Calculated properties

Crystal	Space group	Functional	Temperature coefficient of resistance (TCR) at room temperature [% per K]	77 K resistivity [micro-ohm cm]	300 K resistivity of a 8 nm line along the most conductive of the three axes [micro-ohm cm]	300 K current-weighted mean free path of conduction electrons [nm]	Drude momentum relaxation time at room temperature [fs]	Carrier thermal conductivity at room temperature according to the Wiedemann–Franz law [W/mK]
epsilon-Ag3Sn	Pmmn	PBEsol with spin–orbit coupling	0.34	1.9	19	14	13	81
YAu2	I4/mmm	PBEsol with spin–orbit coupling	0.35	2.5	27	14	18	62
Ni2ZrSb	P63/mmc	r²SCAN	0.36	9.4	59	4.0	8.8	13
NiCuAuZn	Pmmm	PBEsol with spin–orbit coupling	0.36	1.1	18	25	32	120